crystal & symmetry & functional & remark & result \\
\hline
tetragonal Ba3TaNbO7 & #107 & DFT (r2SCAN) & - & cell volume (24 atoms) 362.6 Å³; volume per atom 15.11 Å³ \\
NiPd & P-3m1 & DFT (LDA) & - & cell volume V 73.75 Å³; number of atoms in the cell 6; volume per atom 12.29 Å³ \\
monoclinic BiTeO4 & #9 & DFT (r2SCAN) & - & cell volume (Z = 8) 672.0 Å³; volume per atom 14.00 Å³ \\
chalcopyrite CuGaSe2 & - & B3LYP & - & cell volume (16 atoms) 372.8 Å³ \\
tetragonal Na2MnSnSe4 & #82 & PET-OMat-S+D3(BJ) (machine-learned potential) & doubtful: it relaxed to a cell whose proportions differ from the given one's by over 8% & cell volume 434.3 Å³; number of atoms in the cell 16 \\
orthorhombic InAsO4 & #20 & r²SCAN+D3(BJ)-ATM & - & unit cell volume (Z = 4) 339.5 Å³; volume per atom 14.15 Å³ \\
orthorhombic Co2Al2PbSi & #74 & hybrid DFT (HSE06) & - & volume of the unit cell 370.8 Å³; number of atoms in the cell 24; volume per atom 15.45 Å³ \\
tetragonal Ca2LaAgF8 & #139 & DFT (PBEsol) & - & unit cell volume 346.1 Å³; number of formula units Z 2 \\